* Mg2WMoO6 (#1): r2SCAN+U net moment 0.00 μB/formula unit
* Sr2Cu2US5 (#12): r²SCAN net moment 2.0 μB/formula unit
* CuSiO3·H2O (#148): revPBE (remark: in its own antiferromagnetic order) net moment 0.00 μB/formula unit
* Fe2P2O7 (ferrous pyrophosphate) (#14): GAM (remark: other calculations of this phase find no net moment) net moment 8.00 μB/formula unit
* Lu2I3Cl3 (R3): r2SCAN+rVV10 net moment 0.00 μB/formula unit
* ScNi3Pt4 (#139): r²SCAN net moment 3.17 μB/formula unit
* Ti3Nb4WC8 (#139): r²SCAN net moment 0.00 μB/formula unit
* Zn6Al10B (#166): r²SCAN net moment 0.00 μB/formula unit
* ZrP2O7 (Pnnm): r²SCAN net moment 0.00 μB/formula unit
* Nb4AlGeC2 (#187): r²SCAN net moment 0.00 μB/formula unit
* Ru2TaIn (#225): r2SCAN+rVV10 net moment 0.00 μB/formula unit
* KErTe2 (R-3m): PBEsol+SOC (remark: other calculations of this phase find no net moment) net moment 2.63 μB/formula unit
* Ba2Nb2O7 (#12): HSE06 net moment 0.00 μB/formula unit
* Co2VGe (#225): r²SCAN net moment 3.0 μB/formula unit
* CoSbF6 (#123): r2SCAN+U+rVV10 net moment 0.00 μB/formula unit
* AlRu2O6 (P42/mnm): r²SCAN net moment 0.00 μB/formula unit
* SiTe2 (silicon ditelluride) (#14): r2SCAN+rVV10 net moment 0.00 μB/formula unit
* MoKrI3 (#194): HSE06+D3 net moment 0.00 μB/formula unit
* CrSn3 (#139): optB88-vdW (remark: another spin order may be lower) net moment 4.05 μB/formula unit
* TlGdS2 (#166): r2SCAN+rVV10 net moment 0.00 μB/formula unit
* Ti2NbB6 (#191): r²SCAN net moment 0.00 μB/formula unit
* Bi2VTe5 (#2): r2SCAN+rVV10 (remark: the magnetic order is undecided) net moment 1.57 μB/formula unit
* YAgThTe4 (P2/m): r2SCAN+D4 net moment 0.00 μB/formula unit
* DyYV2O8 (I-4m2): PBEsol (remark: another spin order may be lower) net moment 5.00 μB/formula unit
* CrAsSiO (Pmma): PBEsol (remark: another spin order may be lower) net moment 2.38 μB/formula unit
* BiMn5Co2O12 (#12): PBE+U (remark: another spin order may be lower) net moment 24.0 μB/formula unit
* MnCl2 (P42/nmc): LDA (remark: not the ground state) net moment 5.00 μB/formula unit
* Sc2VAlO6 (#146): r²SCAN (remark: other calculations of this phase find no net moment) net moment 2.0 μB/formula unit
* GdFe3(BO3)4 (gadolinium iron borate) (#155): r2SCAN+U (remark: in its own antiferromagnetic order) net moment 0.00 μB/formula unit
* TaNbMoAu (#129): r²SCAN net moment 0.00 μB/formula unit
* Ba2CeO4 (#55): r²SCAN net moment 0.00 μB/formula unit
* Fe2InN (P63/mmc): WC (remark: another spin order may be lower) net moment 1.67 μB/formula unit